First-principles data

Formula  Symmetry  Method  Result
Ta₄W₃Mo₄  C2/m  MACE-MPA-0 (machine-learned potential)  volume of the conventional unit cell (Z = 2) 365.5 Å³; volume per atom 16.62 Å³
ScAg2Zn  P4mm  r2SCAN+D3(BJ)  unit cell volume (Z = 1) 69.33 Å³
WNi₅Ir₄  P1̄  DFT-r2SCAN  cell volume 126.3 Å³; number of formula units Z 1
Cs₄Co₃F₁₀  Cmce  DFT-HSE06  cell volume 1286 Å³; number of atoms in the cell 68
BeZr₂SiTe₂  P4̄m2  DFT-r2SCAN  cell volume V (Z = 1) 137.0 Å³
TaSi  Cmcm  CHGNet 0.3.0 (machine-learned potential)  cell volume (Z = 4) 122.2 Å³
NbAsSe  Immm  DFT-r2SCAN  volume of the unit cell (12 atoms) 228.5 Å³; volume per atom 19.04 Å³
NiAs₂S₆  P3̄1m  DFT-PBE  conventional cell volume 166.7 Å³; number of formula units Z 1
Fe₄B₃  C2/c  MACE-MPA-0 (machine-learned potential)  volume of the unit cell (Z = 4) 238.2 Å³
Mg₂HgZn₂Se₅  I4̄m2  DFT-PBEsol  cell volume 501.4 Å³; number of atoms in the cell 20
α-Al₂O₃  -  r2SCAN+D3(BJ)  volume of the conventional unit cell (hexagonal axes, Z = 6) 252.8 Å³
KAgH₂  C2/m  AM05  unit cell volume 312.7 Å³; number of atoms in the cell 16; volume per atom 19.54 Å³
CaMgAgAu₄  I4̄m2  r2SCAN+D3(BJ)-ATM+SOC  unit-cell volume 266.6 Å³; number of formula units Z 2
Li6AgPdGa4Al6  P-62m  PET-MAD-S 1.6 (machine-learned potential)  cell volume (18 atoms) 283.2 Å³
Pt₂Se₃  R3̄m  rev-vdW-DF2  unit cell volume (hexagonal axes) 606.3 Å³; number of formula units Z 6
Rb₂MnTe₂  Ibam  PET-OMat-S (machine-learned potential)  cell volume (Z = 4) 819.8 Å³
AgCuHgSiS₄  I4̄  r2SCAN+D3(BJ)-ATM  cell volume V 327.0 Å³; number of atoms in the cell 16
SrPd₂SiP  I4mm  DFT-r2SCAN  unit cell volume (10 atoms) 179.7 Å³; volume per atom 17.97 Å³
La₄AuTe₃  Cmmm  r2SCAN+rVV10  volume of the unit cell (16 atoms) 528.5 Å³
Sc₂MnTiO₆  R3  DFT-r2SCAN  conventional cell volume (hexagonal axes, 30 atoms) 339.0 Å³
ZrTiTe6  P-1  r2SCAN+D3(BJ)  conventional cell volume 452.7 Å³; number of formula units Z 2
CsHgIBr₂  P4/mmm  PET-OMAD-S (machine-learned potential)  volume of the conventional unit cell 182.1 Å³; number of formula units Z 1
TiSnS2Se2  Pm  HSE06+D3(BJ)  unit cell volume 129.3 Å³; number of formula units Z 1; volume per atom 21.55 Å³
HfTa₃C₄  Pm3̄m  DFT-r2SCAN  unit cell volume (8 atoms) 91.31 Å³